{"compound": "Ba4LaSbSe4", "space_group": "I4/m", "method": "HSE06 hybrid DFT", "calculated E_g [eV]": 1.33}